Calculated properties

TaO$_{2}$(ClO$_{2}$) [#3]
functional: r²SCAN+rVV10
total magnetic moment: 0.00 μB per formula unit

TiTaCr [#63]
functional: r²SCAN
total magnetic moment: 0.00 μB per formula unit

SrMg$_{2}$Ag [#63]
functional: r²SCAN
magnetic moment: 0.00 μB per formula unit

FeCoPdNi [#10]
functional: r²SCAN
remark: another spin order may be lower
net magnetic moment: 5.81 μB/formula unit

Sc5Ge4 [Cmce]
functional: r²SCAN
magnetic moment: 0.00 μB per formula unit

Mn$_{4}$FePd$_{3}$ [#47]
functional: r²SCAN
remark: another spin order may be lower
net magnetic moment: 19.36 μB/formula unit

W$_{2}$NiIr$_{4}$Ga [#139]
functional: r²SCAN
magnetic moment: 0.00 μB per formula unit

Ba4Pu3MoO12 [Im-3m]
functional: r²SCAN
total spin moment per formula unit: 6.0 μB

RuB$_{8}$O$_{6}$ [#147]
functional: r²SCAN
total spin moment per formula unit: 0.00 μB

IrCu$_{3}$ [#13]
functional: r²SCAN
total magnetic moment: 0.00 μB per formula unit

Bi$_{2}$GeSe$_{5}$ [#14]
functional: r²SCAN
net moment: 0.00 μB/formula unit

LiNiMnO$_{4}$ [#74]
functional: r²SCAN
net magnetic moment: 1.00 μB per formula unit

ScFe$_{6}$Pt$_{6}$ [#12]
functional: r²SCAN
total magnetic moment: 20.50 μB per formula unit

Sr2CrTeO6 [P-1]
functional: PBE+U
magnetic moment per formula unit: 0.00 μB

Pr$_{2}$(O$_{2}$)$_{3}$ [#167]
functional: r²SCAN
remark: 4f moments left out
total magnetic moment: 0.00 μB per formula unit

Fe$_{9}$O$_{10}$ [#2]
functional: r²SCAN+U+rVV10
magnetic moment: 0.00 μB/formula unit

Rb$_{2}$PaPuSe$_{4}$ [#10]
functional: r²SCAN+rVV10
total magnetic moment: 7.00 μB per formula unit

Nb$_{36}$MnSi$_{23}$ [#25]
functional: PBEsol
magnetic moment per formula unit: 0.00 μB

TiCrSi4C6 [Pmm2]
functional: r²SCAN
remark: another spin order may be lower
magnetic moment: 2.00 μB per formula unit

Th3MnSi5 [P6/mmm]
functional: r²SCAN
magnetic moment: 0.00 μB/formula unit

ZnAl$_{4}$ZrN$_{6}$ [#8]
functional: r²SCAN
total spin moment: 0.00 μB per formula unit

B3ON2F [Pnnm]
functional: r²SCAN+rVV10
magnetic moment: 0.00 μB/formula unit

TiTa2W3Re4 [R-3m]
functional: r²SCAN
magnetic moment: 0.00 μB/formula unit

NaMgP [#129]
functional: r²SCAN
net magnetic moment: 0.00 μB per formula unit

KBiTe$_{2}$ [#227]
functional: r²SCAN
total magnetic moment: 0.00 μB per formula unit

LiLa3O2N2 [Cm]
functional: r²SCAN
total spin moment: 0.00 μB per formula unit

Fe$_{3}$PtNi$_{4}$ [#65]
functional: PBEsol
remark: another spin order may be lower
magnetic moment: 11.19 μB/formula unit

CrGeSTe [#166]
functional: BLYP
remark: another spin order may be lower
magnetic moment: 4.00 μB/formula unit

HgGaSbTe [#160]
functional: r²SCAN+rVV10
magnetic moment: 0.00 μB/formula unit

CoNi8Si2 [Immm]
functional: r²SCAN
remark: the magnetic order is undecided
total magnetization per formula unit: 0.00 Bohr magnetons

Heusler MnRh$_{2}$Si
functional: SOGGA
net magnetic moment: 4.57 μB per formula unit

Mn$_{3}$As$_{2}$ [#72]
functional: r²SCAN
net magnetic moment: 0.00 μB per formula unit